WC gives the (101) surface of theta-Al2Cu [I4/mcm] (3.8 Å film) (remark: doubtful: it includes the strain energy of another functional's geometry) a surface formation energy of 1.31 J/m^2.
PBEsol with the coupling to phonons predicts that Be3Pd2Os2 [I4/mmm] has an electronic heat capacity coefficient γ_el of 7.32 mJ/(mol K²).
r2SCAN gives TlMoO3 [Fd-3m] a largest atomic magnetic moment of 0.51 μ_B, a saturation magnetisation μ_0M_s of 0.14 T, a magnitude of the spin polarization at the Fermi level of 91 % and a lowest energy among non-FM spin configurations, referenced to FM of 38 meV per magnetic atom.
phonons alone in r2SCAN, at 300 K gives hcp Mg [P63/mmc] an electron MFP at 300 K from r²SCAN of 26.9 nm.
r2SCAN, averaged at 300 K predicts that Cd2LaKO4 [P-3m1] has an average effective mass of holes of 1.87 m₀.
r2SCAN+rVV10 predicts that CdSrK2Sb2 [Pmc21] has a hole effective mass in the heaviest direction of 3.26 m₀, a vertical energy spacing from the valence band edge to the next band below of 0.05 eV, a minimum CB to CB+1 separation ΔE_min around the CBM of 0.83 eV, a minimum splitting between the top two valence bands near the VBM of 0.00 eV, an average effective mass of the heavier carrier of 0.62 m₀ and a contrast between electron and hole directions of 6.0.
r2SCAN+rVV10 gives MgCa5P4 [P21/m] a ρ_calc of 2.38 g cm⁻³ and a cohesive energy of 3.99 eV/atom.
r2SCAN predicts that InAuPdZr [F-43m] has an elastic shear modulus of 27 GPa and a Young's modulus of elasticity of 77 GPa.
r2SCAN, on the structure from r2SCAN, of the electrons alone, at long wavelengths gives LaBr3Cl2O4 [C2/m] a n_r2SCAN of 2.025 and a birefringence Δn (r2SCAN) of 0.505.
PET-MAD-S 1.6+D3(BJ) (machine-learned potential) predicts that a 2D slab of BiSbTe3 [R3m] (2L) has a cleavage energy E_cl of 0.35 J/m^2.
r2SCAN linear response gives CsIrP2O8 [C2/m] a θ_CW (linear response) of -252 K.
r2SCAN predicts that Fe2Mn2GeP [P-6] has a net magnetization of 1.57 μB/atom.